DFT results

At the r2SCAN level, Nb3Zn [P4/nmm] shows a total magnetic moment of 0.00 μB/formula unit.

At the PBE level, MnFeCo3Pt3 [Pmmm] (remark: another spin order may be lower) shows a total magnetic moment of 10.13 μB/formula unit.

According to r2SCAN, GdCoOsSi2 [I-4m2] has a total magnetic moment of 0.00 μB/formula unit.

According to r2SCAN+rVV10, AlGe5Bi2 [P6_3/mmc] has a total magnetic moment of 0.00 μB/formula unit.